Compound & Symmetry & Functional & Remark & Result \\
\hline
orthorhombic PdCrO4 & Cmmm & DFT (r2SCAN) & - & distance to the convex hull 37 meV/atom; cohesive energy of the solid 4.45 eV atom⁻¹; ρ_calc 6.18 g cm⁻³ \\
Ca2AgScSe4 & P2/m & DFT (r2SCAN) & - & distance to the convex hull 75 meV/atom; cohesive energy of the solid 4.37 eV atom⁻¹; ρ_calc 4.77 g cm⁻³ \\
monoclinic C4H12ORe & C2/c & r²SCAN+rVV10 & - & distance to the convex hull 215 meV/atom; cohesive energy of the solid 4.02 eV atom⁻¹; ρ_calc 2.82 g cm⁻³; formation enthalpy with spin-orbit coupling -0.146 eV atom⁻¹ \\
triclinic C10H7NS & P-1 & r²SCAN+rVV10 & - & distance to the convex hull 214 meV/atom; cohesive energy of the solid 5.28 eV atom⁻¹; ρ_calc 1.41 g cm⁻³ \\
monoclinic ordered RbLiPS3 & C2/m & r²SCAN+rVV10 & - & distance to the convex hull 47 meV/atom; cohesive energy of the solid 3.57 eV atom⁻¹; ρ_calc 2.42 g cm⁻³ \\
orthorhombic Cs4K3Au3O2 & Immm & DFT (r2SCAN) & - & distance to the convex hull 47 meV/atom; cohesive energy of the solid 2.49 eV atom⁻¹; ρ_calc 4.85 g cm⁻³; formation enthalpy with spin-orbit coupling -0.692 eV atom⁻¹ \\
tetragonal Ca2Ga2SiO6(OH)2 & I-42m & DFT (r2SCAN) & - & distance to the convex hull 0.0 meV/atom; cohesive energy of the solid 5.28 eV atom⁻¹; ρ_calc 3.53 g cm⁻³ \\
Na2PbNpI8 & P2/m & r²SCAN+U & - & distance to the convex hull 55 meV/atom; ρ_calc 4.82 g cm⁻³ \\
triclinic MnAl2(PO4)2F2·5H2O & P-1 & r²SCAN+U & - & distance to the convex hull 0.0 meV/atom; ρ_calc 2.51 g cm⁻³ \\
tetragonal NaLaCr2O8 & I-4m2 & DFT (r2SCAN) & - & distance to the convex hull 0.0 meV/atom; cohesive energy of the solid 5.30 eV atom⁻¹; ρ_calc 3.75 g cm⁻³ \\
PuPoO4 & I41/amd & r²SCAN+U & - & distance to the convex hull 39 meV/atom; ρ_calc 10.74 g cm⁻³ \\
FrW3Cl9 & P-3 & r²SCAN+U+rVV10 & - & distance to the convex hull 128 meV/atom; ρ_calc 5.49 g cm⁻³ \\
monoclinic Rb2K2IrO4 & C2/m & DFT (r2SCAN) & - & distance to the convex hull 0.0 meV/atom; cohesive energy of the solid 3.78 eV atom⁻¹; ρ_calc 4.67 g cm⁻³; formation enthalpy with spin-orbit coupling -1.374 eV atom⁻¹ \\
Nb3SI6Br & P3m1 & r²SCAN+rVV10 & - & distance to the convex hull 18 meV/atom; cohesive energy of the solid 3.87 eV atom⁻¹; ρ_calc 5.75 g cm⁻³; formation enthalpy with spin-orbit coupling -0.805 eV atom⁻¹ \\
orthorhombic BaCeCuS3 & Cmcm & r²SCAN+rVV10 & - & distance to the convex hull 0.0 meV/atom; cohesive energy of the solid 5.29 eV atom⁻¹; ρ_calc 4.97 g cm⁻³ \\
orthorhombic Rb3Mg2Br7 & Cmmm & r²SCAN+rVV10 & - & distance to the convex hull 28 meV/atom; cohesive energy of the solid 3.22 eV atom⁻¹; ρ_calc 3.86 g cm⁻³ \\
spinel CdMn2O4 & - & r²SCAN+U & - & distance to the convex hull 0.0 meV/atom; ρ_calc 5.66 g cm⁻³ \\
trigonal Ba3Yb2MoO9 & P-3m1 & DFT (r2SCAN) & - & distance to the convex hull 0.0 meV/atom; cohesive energy of the solid 5.83 eV atom⁻¹; ρ_calc 7.35 g cm⁻³; formation enthalpy with spin-orbit coupling -3.085 eV atom⁻¹ \\
rhombohedral LiNpBr6 & R-3 & r²SCAN+rVV10 & - & distance to the convex hull 53 meV/atom; cohesive energy of the solid 3.33 eV atom⁻¹; ρ_calc 5.01 g cm⁻³; formation enthalpy with spin-orbit coupling -1.410 eV atom⁻¹ \\
monoclinic Y2NBr2Cl & C2/m & r²SCAN+rVV10 & - & distance to the convex hull 0.0 meV/atom; cohesive energy of the solid 5.23 eV atom⁻¹; ρ_calc 4.51 g cm⁻³ \\
monoclinic K3Nd2TmSe6 & C2/m & r²SCAN+rVV10 & 4f levels left out & distance to the convex hull 6 meV/atom; ρ_calc 4.91 g cm⁻³ \\
orthorhombic SrIn2Se4 & Fddd & r²SCAN+rVV10 & - & distance to the convex hull 0.0 meV/atom; cohesive energy of the solid 3.78 eV atom⁻¹; ρ_calc 5.16 g cm⁻³ \\
trigonal KTlCdBr6 & P312 & r²SCAN+rVV10 & - & distance to the convex hull 25 meV/atom; cohesive energy of the solid 2.54 eV atom⁻¹; ρ_calc 4.56 g cm⁻³; formation enthalpy with spin-orbit coupling -1.029 eV atom⁻¹ \\
RbK(OH)Br & P21/m & r²SCAN+rVV10 & - & distance to the convex hull 15 meV/atom; cohesive energy of the solid 3.35 eV atom⁻¹; ρ_calc 3.08 g cm⁻³ \\